| crystal | space group | method | elastic Debye temperature [K] |
|---|---|---|---|
| Sr2AsI | R-3m | DFT (r2SCAN) | 206.2 |
| In3PAs2 | Imm2 | DFT-PBEsol | 253.2 |